Calculated properties

[PBEsol] Sb [Pm-3m]: volume of the unit cell (1 atom) = 28.87 Å³
[PBEsol] Zr₃HfP₃O [Immm, #71]: unit-cell volume (32 atoms) = 522.1 Å³
[r2SCAN] Mg₅La₄Ba [P4/mmm, #123]: volume of the conventional unit cell = 333.6 Å³, number of atoms in the cell = 10, volume per atom = 33.36 Å³
[PBEsol] K₂PdI₄ (potassium tetraiodopalladate) [P4/mmm, #123]: unit cell volume = 285.7 Å³, number of formula units Z = 1
[r2SCAN+rVV10] NbNa₂CsSe₄ [I4̄2m, #121]: cell volume V (Z = 2) = 518.6 Å³, volume per atom = 32.41 Å³
[r2SCAN+D3(BJ)] CFN [I4mm, #107] (remark: doubtful): unit cell volume (6 atoms) = 95.68 Å³
[PBEsol] ScZrAg4 [P4/mmm]: volume of the conventional unit cell (Z = 1) = 108.9 Å³
[r2SCAN+rVV10] LaNiP [P-6m2]: volume of the conventional unit cell (Z = 1) = 56.88 Å³, volume per atom = 18.96 Å³
[HSE06+D3] TiAsPO6F2 [P3m1]: volume of the conventional unit cell = 149.4 Å³, number of atoms in the cell = 11
[r2SCAN+rVV10] HgSrGeS₄ [Ama2, #40]: volume of the unit cell (28 atoms) = 684.3 Å³
[PBEsol] ordered ZnS₀.₅Te₀.₅ [R3m, #160]: volume of the unit cell (hexagonal axes, 12 atoms) = 281.1 Å³
[GFN1-xTB (tight binding)] hexagonal-diamond germanium [P6₃/mmc, #194]: conventional cell volume = 97.39 Å³, number of atoms in the cell = 4
[optPBE-vdW] Mn₃CoFe₂ [P2/m, #10] (remark: not the ground state; doubtful): unit cell volume (Z = 1) = 63.06 Å³
[SevenNet-0 (machine-learned potential)] Al₂LuLaO₆ [P4/mmm, #123]: volume of the unit cell (Z = 1) = 104.9 Å³
[r2SCAN+rVV10] Y2SbO5 [P-1]: volume of the conventional unit cell = 868.5 Å³, number of atoms in the cell = 64
[HSEsol] L12 ScIr3 [Pm-3m]: unit cell volume = 58.34 Å³, number of atoms in the cell = 4